Simulation summary

r²SCAN run on bixbyite-type N2OZr2 (Ibca, #73) finished: volume of the unit cell = 1042 Å³, number of atoms in the cell = 80